First-principles data

With Stillinger-Weber (force field), we obtain for ZnHg3S2Te2 [R3m] a volume of the unit cell (hexagonal axes) of 666.9 Å³ and a number of formula units Z of 3. Calculations on Y3IrO6 [#148] with r2SCAN meta-GGA yield a unit cell volume (hexagonal axes, Z = 6) of 809.4 Å³. Calculations on Hf6C2N5 [#12] with r2SCAN meta-GGA yield a cell volume (Z = 2) of 305.0 Å³. With SevenNet-l3i5 (machine-learned potential), we obtain for ScIn2AlN4 [#123] a cell volume (8 atoms) of 94.11 Å³ and a volume per atom of 11.76 Å³. With r2SCAN meta-GGA, we obtain for Sr2Ag2Se3 [#12] a unit cell volume (Z = 4) of 725.0 Å³. With GGA-PBEsol, we obtain for strontium fluoride [#62] a cell volume V of 174.3 Å³ and a number of formula units Z of 4. With r2SCAN meta-GGA, we obtain for RuRe3O12 [#150] a volume of the conventional unit cell of 359.8 Å³, a number of formula units Z of 1 and a volume per atom of 22.49 Å³. With r2SCAN meta-GGA, we obtain for HgBe4S3Se2 [#44] a unit cell volume of 351.1 Å³ and a number of formula units Z of 2. With r2SCAN meta-GGA, we obtain for ScNbO4 [F-43m] a cell volume (Z = 4) of 681.1 Å³ and a volume per atom of 28.38 Å³. Calculations on WMoO6 [#6] with r2SCAN+rVV10 yield a conventional cell volume (8 atoms) of 98.02 Å³. With HSE12+SOC, we obtain for PtNi2B [#63] a cell volume V (16 atoms) of 165.5 Å³. With DFT-LDA, we obtain for Cs2SrHgCl6 [Fm-3m] a conventional cell volume of 1222 Å³, a number of formula units Z of 4 and a volume per atom of 30.54 Å³. Calculations on LaVO4 [I41/a] with r2SCAN+rVV10 yield a volume of the conventional unit cell of 319.7 Å³ and a number of atoms in the cell of 24. Calculations on ZnCd5Te6 [#146] with GGA-PBEsol yield a conventional cell volume (hexagonal axes, Z = 3) of 1189 Å³ and a volume per atom of 33.04 Å³. Calculations on InGeSb2 [#166] with PET-OMat-S (machine-learned potential) yield a unit cell volume (hexagonal axes, Z = 3) of 321.2 Å³. Calculations on K2MgZnSb2 [#115] with rev-vdW-DF2 yield a volume of the conventional unit cell of 179.4 Å³, a number of formula units Z of 1 and a volume per atom of 29.90 Å³.